First-principles data

MoNaSbO4F2 (space group P-42_1m) by r2SCAN+rVV10 → unit-cell volume 248.0 Å³, number of formula units Z 2
Al2GaP3 (space group Imm2) by MACE-MPA-0 (machine-learned potential) → unit-cell volume (12 atoms) 249.4 Å³, volume per atom 20.78 Å³